Computed values

Crystal, Symmetry, System, Theory, Remark, Result, lab value
2H-aluminium nitride, -, -, GW (G0W0@PBE), -, calculated band gap 5.8 eV, band gap 6.28 eV
Hf3Zr3Al4, Cmmm, -, r2SCAN, -, density 7.60 g/cm³; energy above competing phases 35 meV/atom; cohesive energy 5.47 eV/atom; states at Fermi level 0.92 per eV per atom, -
orthorhombic Ag6 Ga1 Sb1, "Pmm2, No. 25", "-2.25% strain along the [100] axis, no transverse cell relaxation", r2SCAN, -, "density of states within about 0.2 eV of the Fermi level 0.274 states/eV per atom; energy relative to the unstrained cell 3.966 meV/atom; uniaxial stress, positive in tension -3.153 GPa", -
tetragonal Br1 Cl4 Li5, "I4/mmm, No. 139", under 16 GPa pressure, HSE03, -, calculated band gap 7.3 eV, -
trigonal Ge7 Si1, "P3m1, No. 156", -2.25% [11-20] uniaxial strain, PET-OMAD-S (machine-learned potential), without LO-TO splitting, highest zone-center phonon frequency 388 cm⁻¹, -
TlTmS2, R-3m, -, HSE06, 4f levels left out, calculated least direct gap 3.28 eV, -
cubic Ag1 Al1 La2, "Fm-3m, No. 225", -, r2SCAN, -, density 6.06 g/cm³; energy above competing phases 58 meV/atom; cohesive energy 3.89 eV/atom; states at Fermi level 0.89 per eV per atom, -
LuMgNi2B8, Amm2, -, r2SCAN, -, density 6.24 g/cm³; cohesive energy 5.79 eV/atom; states at Fermi level 0.203 per eV per atom, -
cubic Ge1 Ru3 V4, "Im-3m, No. 229", -, r2SCAN, -, density 8.77 g/cm³; cohesive energy 5.40 eV/atom; states at Fermi level 0.83 per eV per atom, -
orthorhombic Hf1 Ni2 Si4, "Cmcm, No. 63", -, r2SCAN, -, density 7.06 g/cm³; energy above competing phases 33 meV/atom; cohesive energy 5.43 eV/atom; states at Fermi level 0.25 per eV per atom, -
Ba2FeSiO6, P21, -, r2SCAN, -, net magnetic moment 0.0 μB per atom, -
"GaAs, doped with 10^16.5 cm⁻³ Mg and 10^15 cm⁻³ O, grown at 800 °C with anion share 0.25", -, -, r2SCAN, an upper limit, log10 of the solubility per cm³ 10.00, -
monoclinic gadolinium tungstate, -, -, r2SCAN+U, -, density 7.44 g/cm³; energy above competing phases -9 meV/atom, density 7470 kg/m³
hexagonal Mo1 N2 V1, "P-6m2, No. 187", -, SevenNet-l3i5 (machine-learned potential), -, volume 9 Å³ per atom, -
orthorhombic Ba1 Dy2 Ni1 O5, "Pnma, No. 62", -, r2SCAN+U, 4f levels left out, calculated least direct gap 2.35 eV, -
BeCO3, Ama2, -, PBE, -, calculated band gap 5.8 eV, -
orthorhombic Li2 O2 Pt1, "Immm, No. 71", -, r2SCAN, -, density 7.66 g/cm³; energy above competing phases 27 meV/atom; cohesive energy 4.37 eV/atom, -
Bi2MoO6, I-42m, -, r2SCAN, -, density 7.19 g/cm³; energy above competing phases 115 meV/atom; cohesive energy 4.63 eV/atom, "Bi2MoO6 (γ''): density 7.85 g/cm³ (X-ray density, X-ray diffraction)"
TiNiGe, F-43m, on the lattice of TiPtGe, rSCAN, -, hole mass (harmonic mean over directions) 0.799 m_e; largest spin moment on one atom 0.000 μB, -
Fe4Se3Br2, P4, -, r2SCAN+rVV10, -, largest atomic moment 3.22 μB; magnetisation 0.00 T; lead of parallel spins over the best other order -188 meV per magnetic atom, -
rhombohedral antimony tritelluride (Sb₂Te₃), "R-3m, No. 166", "2D sheet, thickness of 3 layers", LDA, -, calculated smallest direct gap 0.255 eV, -
monoclinic Ag1 Br5 Pd2, "C2/c, No. 15", -, r2SCAN+rVV10, -, density 5.65 g/cm³; energy above competing phases 49 meV/atom; cohesive energy 2.79 eV/atom, -
hexagonal La1 Pt1 Si1, "P-6m2, No. 187", -, r2SCAN+rVV10, -, calculated band gap 0.0 eV, "La1 Pt1 Si1 (tI12, I41md): band gap 0 eV (a metal, no gap)"
monoclinic Cd1 Cl4 Zn1, "P2/m, No. 10", "2D sheet, number of layers: 1", PBE+D3(BJ), -, cleavage energy 0.2 J/m², -